According to GGA-PBEsol, tetragonal chromium nitride [I4/mmm] has a cell volume of 33.76 Å³, a number of atoms in the cell of 4 and a volume per atom of 8.441 Å³.
According to GGA-PBEsol, monoclinic MgY2Se4 [C2] has a volume of the conventional unit cell of 446.5 Å³ and a number of atoms in the cell of 14.
According to DFT-LDA, rhombohedral Cd2SeTe [R-3m] has a unit cell volume (hexagonal axes, 12 atoms) of 288.3 Å³.
At the PET-OMAD-S (machine-learned potential) level, trigonal Sn4Ge9Pb3 [P3m1] shows a cell volume (16 atoms) of 462.8 Å³.